When orthorhombic Ni5 Ti4 V3 in Amm2 is calculated with DFT-r2SCAN, the total spin moment is 0.00 μB per formula unit.

When tetragonal F1 O1 Ti1 in P4/mmm is calculated with r2SCAN+rVV10 (remark: the magnetic order is undecided), the total spin moment per formula unit is 0.00 μB.

When orthorhombic Al3 Ge1 N5 Zn1 in C222$_{1}$ is calculated with DFT-r2SCAN, the net moment is 0.00 μB/formula unit.

When tetragonal Ce1 N1 P1 Ru1 in P4/nmm is calculated with DFT-r2SCAN, the total magnetic moment is 0.00 μB per formula unit.

We ran r2SCAN+U on rhombohedral B2 Mn3 O6 in R$\bar{3}$ and found that its magnetic moment is 0.00 μB/formula unit.

We ran DFT-PBE on orthorhombic Mg1 Mn6 P4 in Amm2 and found that its net moment per formula unit is 0.00 μB.

We ran r2SCAN+rVV10 on triclinic In2 Rb4 Te5 in P$\bar{1}$ and found that its magnetic moment per formula unit is 0.00 μB.

We ran r2SCAN+rVV10 on alpha-N$_{2}$O$_{4}$ and found that its total magnetic moment is 0.00 μB per formula unit.

When K7CaSc(CN2)6 in R3m is calculated with DFT-r2SCAN, the magnetic moment is 0.00 μB per formula unit.

We ran DFT-HSE06 on orthorhombic Au3 Li1 O2 in Ibam and found that its net moment per formula unit is 0.00 μB.

When TlLuS2 in P63/mmc is calculated with r2SCAN+rVV10, the magnetic moment per formula unit is 0.00 μB.

We ran HSE06+D3 on orthorhombic Br1 Cd1 I1 in Pmc2$_{1}$ and found that its net moment is 0.00 μB per formula unit.

When orthorhombic Cd1 K2 P2 Zn1 in Pmmn is calculated with DFT-r2SCAN, the total magnetic moment is 0.00 μB/formula unit.

When MoRhSi in Pnma is calculated with DFT-r2SCAN, the total spin moment per formula unit is 0.00 μB.

We ran DFT-r2SCAN on SiBr in P-3m1 and found that its total magnetic moment per formula unit is 0.00 μB.

We ran PBE+U on orthorhombic Cu1 Fe1 Li1 O2 in Pnma and found that its total magnetic moment is 0.00 μB per formula unit.

When triclinic Cs1 Se3 Sn1 in P$\bar{1}$ is calculated with r2SCAN+rVV10, the total spin moment is 0.00 μB per formula unit.

When Tl3MnCl5 in I4/mcm is calculated with r2SCAN+rVV10 (remark: other calculations of this phase find no net moment), the total spin moment per formula unit is 5.00 μB.

When orthorhombic Ge1 Y3 in Cmcm is calculated with DFT-r2SCAN, the magnetic moment is 0.00 μB per formula unit.

We ran DFT-r2SCAN on orthorhombic Ba1 Ge4 Rh2 S6 in Pbca and found that its total magnetic moment is 0.00 μB/formula unit.

When orthorhombic Ga3 O12 Sc2 Y3 in Ibca is calculated with DFT-r2SCAN, the net moment per formula unit is 0.00 μB.

We ran DFT-r2SCAN on monoclinic Ag1 Au1 S2 in C2/m and found that its total spin moment is 0.00 μB/formula unit.

When hexagonal B1 Fe6 Ge2 in P$\bar{6}$2m is calculated with DFT-r2SCAN, the net magnetic moment per formula unit is 13.71 μB.

When orthorhombic Au1 In1 S2 in Iba2 is calculated with r2SCAN+rVV10, the total magnetic moment per formula unit is 0.00 μB.

When Mo2Si2O7 in P21/c is calculated with r2SCAN+U, the magnetic moment is 0.00 μB per formula unit.

We ran r2SCAN+rVV10 on rhombohedral Ag1 F6 Ru1 in R$\bar{3}$ and found that its total spin moment per formula unit is 0.00 μB.

When tetragonal Cu4 Mg1 P2 in P4$_{2}$/mnm is calculated with DFT-r2SCAN, the magnetic moment per formula unit is 0.00 μB.

When tetragonal Al1 C3 Th3 in P4/mmm is calculated with DFT-r2SCAN, the magnetic moment per formula unit is 0.00 μB.

We ran r2SCAN+rVV10 on ScHS in P-6m2 and found that its net moment is 0.00 μB/formula unit.

When orthorhombic Ga1 H1 Y1 in Cmcm is calculated with DFT-r2SCAN, the net moment per formula unit is 0.00 μB.

When tetragonal Ca2 Cl2 Cu1 O2 in I4/mmm is calculated with DFT-r2SCAN, the net moment is 0.00 μB per formula unit.

When monoclinic Ba1 Cr2 O7 Y2 in C2/m is calculated with DFT-r2SCAN, the net magnetic moment is 0.00 μB per formula unit.